First-principles data

With r2SCAN, we obtain for Ir1 Sn2 (#225) a cell volume (Z = 4) of 258.3 Å³ and a volume per atom of 21.52 Å³.
Calculations on BeF$_2$ (beryllium fluoride) (#217) with PBE yield a cell volume (Z = 12) of 612.0 Å³ and a volume per atom of 17.00 Å³.
Calculations on Au2 V5 Zr1 (#115) with PBEsol yield a cell volume of 120.0 Å³, a number of atoms in the cell of 8 and a volume per atom of 15.00 Å³.
With MS2, we obtain for rutile chromium dioxide a cell volume (6 atoms) of 56.46 Å³.
With r2SCAN, we obtain for Ca2 Mg1 Pd2 (#12) a cell volume of 226.4 Å³ and a number of formula units Z of 2.
Calculations on B1 Cd1 Ga1 O4 (#82) with r2SCAN yield a cell volume (Z = 2) of 164.2 Å³.
Calculations on vacancy-ordered double perovskite rubidium hexachloroplatinate with r2SCAN+SOC yield a cell volume of 996.9 Å³ and a number of atoms in the cell of 36.
With PET-OMat-S (machine-learned potential), we obtain for Ag2 B1 In1 S4 (#82) a cell volume (16 atoms) of 329.5 Å³.
Calculations on O21 Pb4 Se6 V2 (#43) with vdW-DF-cx yield a cell volume (Z = 8) of 3915 Å³.
Calculations on Ba2HfTiRh2P4 (C222) with HISS+SOC yield a cell volume (20 atoms) of 422.7 Å³.
Calculations on As1 Pt1 U1 (#164) with r2SCAN yield a cell volume of 126.5 Å³ and a number of formula units Z of 2.
Calculations on Co5 Fe4 Pt1 (#65) with SevenNet-0 (machine-learned potential) (remark: doubtful: it relaxed to a cell whose proportions differ from the given one's by over 8%) yield a cell volume of 238.2 Å³ and a number of formula units Z of 2.
Calculations on TlAgTe (P-6m2) with PET-MAD-S 1.6 (machine-learned potential) yield a cell volume (3 atoms) of 93.78 Å³.
With LDA, we obtain for B2 VRu (#221) a cell volume of 25.90 Å³, a number of formula units Z of 1 and a volume per atom of 12.95 Å³.
Calculations on Th2Pb (P63/mmc) with r2SCAN yield a cell volume of 186.1 Å³ and a number of atoms in the cell of 6.
Calculations on Hf1 Mo1 N2 (#187) with PBEsol yield a cell volume (Z = 1) of 42.15 Å³.